{"formula": "BaSr3SbBr5", "sg": "Imm2", "case": "-2.4% biaxial strain in the (010) plane, other dimensions held", "xc": "r2SCAN+D4", "ε∞ (isotropic average)": 3.990, "long-wavelength index of refraction (isotropic average)": 1.997}
{"formula": "Cs2PdBr4", "sg": "I4/mmm", "case": "on the lattice of Rb2PdBr4", "xc": "DFT (r2SCAN)", "ε∞ (isotropic average)": 3.055, "long-wavelength index of refraction (isotropic average)": 1.748}